According to r²SCAN, Sc₅Sn₄ (space group Pnma, no. 62) has a mean E_vac for a set of vacancies of 1.51 eV.
According to r²SCAN+U, SrVO(PO₄) (space group C2/c, no. 15) has an electron effective mass mn* (density of states) of 11 m_e, an electron effective density of states (Nc) at 300 K of 8.9e+20 cm^-3, a separation between the lowest conduction band and the next one of the same spin of 0.00 eV, an energy separation to the opposite-spin conduction band minimum of 1.29 eV, an effective hole mass of 0.90 m_e and a m*_DOS,h of 4.6 m_e.
At the r²SCAN level, U₂Mo₃Ge₄ (space group P2₁/c, no. 14) shows a density of states at the Fermi level of 0.72 per eV per atom.
According to r²SCAN+rVV10, FrNaPo (space group P4/nmm, no. 129) has a V/N of 43.3 A^3/atom.
According to r²SCAN, Y4MgS7 (space group Cm) has a Fröhlich coupling constant α for electrons of 2.43, a binding energy of the electron polaron of 69 meV, an effective mass of the electron polaron of 1.0 m_e, a Fröhlich electron-phonon coupling parameter for holes of 2.49, a h⁺ polaron binding energy of 76 meV and a hole polaron effective mass of 1.5 m_e.
According to HSE06 + spin-orbit coupling, CB electrons in ZrCuSiAs-type LaZnAsO has a (PF/τ)_max (600 K, abs(S) ≥ 100 μV/K) of 8.3 ×10¹⁰ W/(m K² s) and a (PF/τ)_max (900 K, abs(S) ≥ 100 μV/K) of 18 ×10¹⁰ W/(m K² s).
According to r²SCAN with HSE06 band edges, F on S's site in NdSF (space group P4/nmm) (in the growth that favours it most) (remark: further charges may be stable) has a formation energy at the VBM for charge state +1 of -1.73 eV and a formation energy at the VBM for charge state 0 of 0.40 eV.
According to GFN1-xTB (tight binding), Ge₇Sn (space group P4̄3m, no. 215) has a VRH Poisson's ratio of 0.312, an empirically predicted hardness HV of 4.522 GPa, a longitudinal sound velocity vl (polycrystalline) of 4.600 km/s, a polycrystalline transverse sound velocity of 2.406 km/s and a Debye temperature derived from elastic moduli of 273.5 K.